First-principles data

| formula | symmetry | expt. | method | E$_g$^dir (evGW₀) [eV] |
|---|---|---|---|---|
| NaPdPCl6 | P1 | - | evGW0 from r²SCAN | 4.77 |
| rubidium magnesium antimonide (RbMgSb) | No. 129 | - | evGW0 from PBE | 2.17 |
| lithium beryllium chloride (Li$_2$BeCl$_4$) | No. 227 | - | evGW0 from r²SCAN | 9.31 |
| K$_2$SnGeF$_6$ | No. 6 | - | evGW0 from PBE | 6.95 |
| CdSiN$_2$ | No. 33 | - | evGW0 from r²SCAN | 3.73 |
| NaH$_2$PO$_4$ | No. 43 | - | evGW0 from r²SCAN | 9.97 |
| sodium molybdenum oxide (Na$_2$MoO$_4$) | No. 227 | optical gap = 4.57 eV (absorption edge from [F(R)hv]^2 plot, UV-Vis diffuse reflectance) | evGW0 from PBE | 7.73 |
| InGa2Se2S | P1 | - | evGW0 from PBE | 1.96 |
| InGa3Se6 | P1 | - | evGW0 from r²SCAN | 2.39 |